Q: What does r²SCAN give for Ti2FeIr2CuAl2 (P-4m2)?
A: The number of electrons in occupied 3d states per Ti atom is 2.9, the mean energy of the filled titanium 3d states measured from the Fermi level is -2.62 eV, the number of electrons in occupied 3d states per Fe atom is 6.9, the mean energy of the filled iron 3d states measured from the Fermi level is -1.89 eV, the number of electrons in occupied 5d states per Ir atom is 8.1 and the mean energy of the filled iridium 5d states measured from the Fermi level is -3.59 eV.

Task: estimate the r2SCAN0 result for Nb4O5 (I4/m).
Answer: E$_{form}$ -2.09 eV per atom